Co₂Pt in C2/m, monoclinic was studied in PBEsol+SOC, where its total magnetization equals 3.73 μB per formula unit.
Within r2SCAN, Nb3Be2B4 in C2/m is found to have a total magnetization of 0.00 μB per formula unit.